Task: estimate the r²SCAN result for Tc2ZnSi2 (I4/mmm, tetragonal).
Answer: unit-cell volume 132.7 Å³, number of atoms in the cell 10 and volume per atom 13.27 Å³

Task: estimate the MACE-MPA-0 (machine-learned potential) result for Ta3Ru (Pm-3n, cubic).
Answer: unit-cell volume (8 atoms) 134.1 Å³ and volume per atom 16.76 Å³